First-principles data

Q: What does WC give for CaLaLiSSe2 (space group Cmcm, #63)?
A: The unit cell volume (Z = 4) is 573.1 Å³.

Task: estimate the HSE06 result for Cu2BeGeSe4 (space group I-42m).
Answer: unit cell volume (16 atoms) 327.2 Å³

Q: What does LDA give for Cu2Ge (space group P-62m, #189)?
A: The unit cell volume (9 atoms) is 119.7 Å³.

Q: What does PBE give for MoN2V (space group Pmm2, #25)?
A: The cell volume V is 37.65 Å³ and the number of formula units Z is 1.

Q: What does PBEsol+U+D4 give for BaOSZn (space group P63mc, #186)?
A: The cell volume (Z = 2) is 164.3 Å³ and the volume per atom is 20.54 Å³.

Task: estimate the PBEsol result for Cu2GeTe4Zn (space group C2, #5).
Answer: unit-cell volume (16 atoms) 426.1 Å³

Task: estimate the r2SCAN result for AuIn (space group Fm-3m, #225).
Answer: volume of the conventional unit cell 182.9 Å³ and number of formula units Z 4

Q: What does r2SCAN give for HMnNi (space group P4/mmm, #123)?
A: The volume of the conventional unit cell is 26.49 Å³ and the number of atoms in the cell is 3.

Task: estimate the PBE result for TaTiW (space group P3m1, #156).
Answer: conventional cell volume 52.67 Å³ and number of atoms in the cell 3

Task: estimate the r2SCAN result for HfLi2O3 (space group Cmmm, #65).
Answer: unit cell volume (Z = 2) 126.7 Å³ and volume per atom 10.56 Å³

Q: What does AM05 give for Cu2NiSn (space group P21/m, #11)?
A: The cell volume V (8 atoms) is 107.1 Å³.

Task: estimate the r2SCAN+rVV10 result for LaNi2Te5Y (space group C2, #5).
Answer: volume of the unit cell 3650 Å³, number of formula units Z 16 and volume per atom 25.35 Å³

Q: What does LDA give for AlLiO2 (space group R3m, #160)?
A: The unit cell volume (hexagonal axes) is 118.4 Å³ and the number of formula units Z is 3.

Task: estimate the r2SCAN+rVV10 result for S4Sn3 (space group R-3m, #166).
Answer: unit cell volume (hexagonal axes) 548.7 Å³ and number of atoms in the cell 21

Q: What does vdW-DF2 give for AuSrZn3 (space group I4mm, #107)?
A: The volume of the conventional unit cell (10 atoms) is 237.5 Å³.

Q: What does PET-OMAD-S (machine-learned potential) give for Ti2WP2 (space group P4/mbm)?
A: The volume of the unit cell is 137.0 Å³ and the number of formula units Z is 2.